First-principles data

formula & space group & functional & bulk modulus [GPa] & measured \\
\hline
WHfSi & No. 62 & r2SCAN meta-GGA & 211 & - \\
Mn2WTi3 & No. 123 & r2SCAN meta-GGA & 105 & - \\
Ti6Zr4KCs7Ge6O35Te & No. 1 & r2SCAN meta-GGA & 52 & - \\
Ru2DyBP & No. 63 & MACE-MPA-0 (machine-learned potential) & 182 & - \\
CuZr3N4 & I4/mmm & DFT (PBEsol) & 241 & - \\
SiO2 & No. 167 & r2SCAN meta-GGA & 130 & SiO2 (amorphous, fused silica): bulk modulus 37 GPa (approximate value) \\
YbTe & No. 194 & r2SCAN meta-GGA & 42 & YbTe (Fm-3m): bulk modulus 46 GPa \\
C14H8Li2O4 & P21/c & r2SCAN+rVV10 & 33 & - \\
CaSnO3 & Cmcm & PET-OMAD-S (machine-learned potential) & 139 & CaSnO3 (Pnma): bulk modulus 163 GPa \\
Cu2NiCo & No. 160 & r2SCAN meta-GGA & 187 & - \\
LuO2 & No. 12 & HSE06 hybrid DFT & 169 & - \\
CdAu2SiS2Se2 & No. 5 & DFT (PBEsol) & 41 & - \\
C10H8Br2Fe & No. 4 & r2SCAN+rVV10 & 12 & - \\
VK3S4 & No. 62 & r2SCAN+rVV10 & 23 & - \\
InYI4 & No. 12 & rVV10 & 14 & - \\
CaLa3Y2Se6 & C2/m & r2SCAN+rVV10 & 75 & - \\